First-principles data

Q: What does r2SCAN+U give for Zn2Mn3O8 (space group C2/m)?
A: The K_0 is 163 GPa.

Q: What does PET-OMat-S (machine-learned potential) give for MgZn4SSe4 (space group I-4m2)?
A: The K_0 is 55 GPa.

Q: What does PET-MAD-S 1.6 (machine-learned potential) give for the barium tin sulfide Ba6SnS8 (space group Fm-3m)?
A: The K_0 is 42 GPa.

Task: estimate the r2SCAN meta-GGA result for orthorhombic Cs2SO4.
Answer: K_0 27 GPa
In experiments on it, the bulk modulus is 28.4 GPa.